Simulation summary

Q: What does r²SCAN give for In₄AuY₅ [P4/mmm, #123]?
A: The magnetization M is 0.01 μB/atom.

Q: What does r²SCAN give for Cr2Se3 [C2/m]?
A: The magnetization M is 1.20 μB/atom.

Q: What does HSE give for a (001)-oriented GdP₅ surface [P2₁/m, #11] (5.2 Å film) (remark: doubtful: the k-mesh, or the interpolation on it, may be too coarse)?
A: The magnetization M is 1.17 μB/atom.

Q: What does rev-vdW-DF2 give for AgLiCl₄ [C2/c, #15]?
A: The magnetization M is 0.00 μB/atom.

Q: What does r²SCAN give for Bi₂RhTi₆ [P6̄2m, #189]?
A: The magnetization M is 0.00 μB/atom.

Task: estimate the r2SCANh result for Mo₂MgO₄ [Fd3̄m, #227].
Answer: magnetization M 0.00 μB/atom

Task: estimate the r2SCAN+U+rVV10 result for CrBiRbI₆ [C2, #5].
Answer: magnetization M 0.00 μB/atom

Task: estimate the r²SCAN result for SrCuMg30O32 [P4/mmm].
Answer: magnetization M 0.00 μB/atom

Q: What does r²SCAN give for NaPt4Si3 [P4/mmm]?
A: The magnetization M is 0.00 μB/atom.

Q: What does r²SCAN give for PuF3 [P63/mmc]?
A: The magnetization M is 1.25 μB/atom.

Q: What does r²SCAN give for Ni7PdSi8 [P-1]?
A: The magnetization M is 0.00 μB/atom.

Q: What does r2SCAN+rVV10 give for Bi₃K₂RbS₆ [P3̄m1, #164]?
A: The magnetization M is 0.00 μB/atom.

Task: estimate the r²SCAN result for CsPO₃ [Cmce, #64].
Answer: magnetization M 0.00 μB/atom

Task: estimate the revTPSS result for hauerite (MnS2) [Pa-3] (remark: in its own antiferromagnetic order).
Answer: magnetization M 0.00 μB/atom

Task: estimate the r2SCAN+rVV10 result for Rh₂GeS₅ [P2/m, #10].
Answer: magnetization M 0.00 μB/atom

Task: estimate the r²SCAN result for Ga₁₂Co₆Ba [R3̄m, #166].
Answer: magnetization M 0.00 μB/atom